Computed values

[r2SCAN+D4 with the gap of HSE06, with independent particles] Ge2Sb2Se5 in P-3m1: thin-film extinction coefficient (k) at λ = 193 nm = 1.55, index of refraction of the film at 193 nm = 0.81